Calculated properties

Task: estimate the r2SCAN+U result for Ni2Ge3O8 (space group C2/m).
Answer: net magnetization 0.00 μB per atom

Task: estimate the r2SCAN result for Sc6Fe (space group Pnma, #62).
Answer: net magnetization 0.00 μB per atom

Task: estimate the r2SCAN result for TaMoFe4 (space group F-43m, #216).
Answer: net magnetization 1.62 μB per atom

Task: estimate the r2SCAN+rVV10 result for Hf2FeNi9 (space group P4/mmm, #123).
Answer: net magnetization 0.45 μB per atom

Q: What does HSE03 give for AlCo3Ge2 (space group P6/mmm, #191) (on the lattice of SnCo3Ge2)?
A: The net magnetization is 0.22 μB per atom.

Task: estimate the r2SCAN result for ZrTi2Sb3 (space group Pmc21, #26).
Answer: net magnetization 0.45 μB per atom

Task: estimate the HSE06 result for GaAl3P4 (space group P63mc).
Answer: net magnetization 0.00 μB per atom

Q: What does r2SCAN+U+rVV10 give for Na6VBr6Cl2 (space group Fm-3m)?
A: The net magnetization is 0.00 μB per atom.

Task: estimate the r2SCAN+rVV10 result for LiBaNpTe3 (space group Cmcm).
Answer: net magnetization 0.00 μB per atom

Q: What does r2SCAN+rVV10 give for the (100) surface of WVO4 (space group Pmn21) (4.2 Å film)?
A: The net magnetization is 0.06 μB per atom.

Task: estimate the r2SCAN result for ZrMoGa4 (space group C2/m).
Answer: net magnetization 0.00 μB per atom

Q: What does r2SCAN give for Sr2LaZn (space group P4mm)?
A: The net magnetization is 0.24 μB per atom.